{"compound": "orthorhombic La₂CuO₄ (lanthanum cuprate)", "space_group": "Cmce", "method": "DFT (PBEsol)", "volume of the unit cell (Z = 4) [Å³]": 374.4}
{"compound": "tetragonal AuCu₂VSe₄", "space_group": "P4̄2m", "method": "r2SCAN meta-GGA", "volume of the unit cell [Å³]": 187.0, "number of formula units Z": 1}
{"compound": "hexagonal HfReSi", "space_group": "P6̄2m", "method": "DFT (PBEsol)", "volume of the unit cell (Z = 3) [Å³]": 139.1, "volume per atom [Å³]": 15.45}
{"compound": "rhombohedral Y₂Pt₆Si", "space_group": "R3̄m", "method": "r2SCAN meta-GGA", "volume of the unit cell (hexagonal axes, 27 atoms) [Å³]": 474.8}
{"compound": "tetragonal PbSnTi₂O₆", "space_group": "P4/mmm", "method": "DFT (PBEsol)", "volume of the unit cell (Z = 1) [Å³]": 119.7, "volume per atom [Å³]": 11.97}
{"compound": "rhombohedral CdGa₅P₄", "space_group": "R3m", "method": "RPBE", "volume of the unit cell (hexagonal axes, Z = 3) [Å³]": 694.7}
{"compound": "monoclinic In₆P₄SbAs", "space_group": "Cm", "method": "GFN1-xTB (tight binding)", "volume of the unit cell (24 atoms) [Å³]": 669.3}
{"compound": "tetragonal Sr₈NiFe₆RhO₂₄", "space_group": "P4/mmm", "method": "r2SCAN meta-GGA", "volume of the unit cell (40 atoms) [Å³]": 451.2, "volume per atom [Å³]": 11.28}
{"compound": "orthorhombic CuHgSBr", "space_group": "Pmn2₁", "method": "r2SCAN+D4", "volume of the unit cell (Z = 2) [Å³]": 196.1}
{"compound": "SiSn", "space_group": "F-43m", "method": "DFT (PBE)", "volume of the unit cell [Å³]": 223.0, "number of formula units Z": 4}
{"compound": "trigonal ordered Sc₁.₅Ga₀.₅YN₃", "space_group": "P3m1", "method": "DFT (PBEsol)", "volume of the unit cell (12 atoms) [Å³]": 170.0}
{"compound": "Sn3Si5", "space_group": "Cmm2", "method": "GFN1-xTB (tight binding)", "volume of the unit cell (16 atoms) [Å³]": 392.6}
{"compound": "Y2Ni2Sn", "space_group": "Immm", "method": "DFT (PBEsol)", "volume of the unit cell (Z = 2) [Å³]": 192.8}
{"compound": "Sr4AsBr5", "space_group": "C2/m", "method": "BLYP", "volume of the unit cell [Å³]": 810.4, "number of formula units Z": 2}
{"compound": "hexagonal SmCd₃", "space_group": "P6₃/mmc", "method": "r2SCAN meta-GGA", "volume of the unit cell [Å³]": 191.7, "number of formula units Z": 2}
{"compound": "monoclinic Zn₂SnAs₃", "space_group": "Cm", "method": "r2SCAN meta-GGA", "volume of the unit cell [Å³]": 289.6, "number of formula units Z": 2}
{"compound": "hexagonal Na₂LiPt₃", "space_group": "P6₃/mmc", "method": "DFT (PBE)", "volume of the unit cell (Z = 2) [Å³]": 213.8}
{"compound": "rhombohedral Sc₃Ni₁₅Rh₅P₆", "space_group": "R3m", "method": "DFT (PBEsol)", "volume of the unit cell (hexagonal axes, 87 atoms) [Å³]": 1058, "volume per atom [Å³]": 12.16}
{"compound": "monoclinic NaTl₂UCl₆", "space_group": "C2/m", "method": "r2SCAN+U", "volume of the unit cell (20 atoms) [Å³]": 613.8}
{"compound": "Sc2Sb", "space_group": "P4/nmm", "method": "r2SCAN+rVV10", "volume of the unit cell [Å³]": 138.0, "number of formula units Z": 2, "volume per atom [Å³]": 23.00}
{"compound": "tetragonal Sr₂CuTaO₆", "space_group": "I4/m", "method": "r2SCAN+U", "volume of the unit cell [Å³]": 249.6, "number of formula units Z": 2}
{"compound": "hexagonal Na₃Sr₃AsSb₂", "space_group": "P6̄2m", "method": "DFT (PBEsol)", "volume of the unit cell (9 atoms) [Å³]": 266.4}
{"compound": "hexagonal SrPt₃Ga₂", "space_group": "P6/mmm", "method": "HSE06 hybrid DFT", "volume of the unit cell [Å³]": 110.4, "number of formula units Z": 1}
{"compound": "tetragonal K₆FeBr₈", "space_group": "I4/mmm", "method": "r2SCAN+U+rVV10", "volume of the unit cell [Å³]": 1070, "number of atoms in the cell": 30}
{"compound": "Ga3Ir(NO2)4(NO3)16", "space_group": "P1", "method": "r2SCAN+rVV10", "volume of the unit cell (Z = 1) [Å³]": 971.2}
{"compound": "Pb2CdO2I2", "space_group": "C2/m", "method": "r2SCAN+rVV10", "volume of the unit cell [Å³]": 355.6, "number of formula units Z": 2, "volume per atom [Å³]": 25.40}
{"compound": "monoclinic Ca₆Te₂Se₃", "space_group": "C2/m", "method": "MS0", "volume of the unit cell [Å³]": 681.7, "number of atoms in the cell": 22}
{"compound": "monoclinic Ag₃TiBr₂F₆", "space_group": "C2/m", "method": "r2SCAN meta-GGA", "volume of the unit cell [Å³]": 413.8, "number of formula units Z": 2}
{"compound": "TiCrMo", "space_group": "Imma", "method": "HSE06 hybrid DFT", "volume of the unit cell [Å³]": 177.3, "number of atoms in the cell": 12}
{"compound": "orthorhombic LaSc₃Ge₄Si₄", "space_group": "C222", "method": "DFT (PBE)", "volume of the unit cell [Å³]": 476.3, "number of atoms in the cell": 24}
{"compound": "monoclinic AgSbS₂ (silver antimony sulfide)", "space_group": "C2/c", "method": "r2SCAN meta-GGA", "volume of the unit cell (16 atoms) [Å³]": 358.2}
{"compound": "Hf2OSe3", "space_group": "P-3m1", "method": "r2SCAN+rVV10", "volume of the unit cell (Z = 2) [Å³]": 258.2}